Calculated properties

[rigid-ion Morse (force field)] Sc2Ti2O7 (C2/m): unit cell volume (Z = 2) = 290.7 Å³
[EAM (force field)] orthorhombic FeMo (#67): volume of the unit cell = 110.9 Å³, number of atoms in the cell = 8